Computed values

Formula & Symmetry & Functional & Result \\
\hline
monoclinic C$_8$H$_{16}$N$_2$NiS$_2$ & C2/c, #15 & r2SCAN+rVV10 & cell volume V (116 atoms) 982.5 Å³ \\
cubic Cd$_2$LiGe & F$\bar{4}$3m, #216 & r²SCAN & unit cell volume 311.9 Å³; number of atoms in the cell 16 \\
monoclinic Ni$_3$PdSn$_3$ & Cm, #8 & HSE & unit cell volume 230.2 Å³; number of atoms in the cell 14 \\
monoclinic Rb$_2$ThO$_3$ & C2/m, #12 & HSE & cell volume V 486.5 Å³; number of formula units Z 4 \\
tetragonal CaCdBi$_2$ & I4/mmm, #139 & r²SCAN & unit cell volume (16 atoms) 471.8 Å³; volume per atom 29.49 Å³ \\
orthorhombic Ca$_3$In$_2$Ge & Cmmm, #65 & r2SCAN+rVV10 & unit cell volume 315.3 Å³; number of formula units Z 2; volume per atom 26.27 Å³ \\
bcc Mg & - & PBE+D3(BJ) & unit cell volume 43.17 Å³; number of atoms in the cell 2 \\
orthorhombic Al$_4$P$_2$AsSb & Pmm2, #25 & LDA & unit cell volume (8 atoms) 179.7 Å³ \\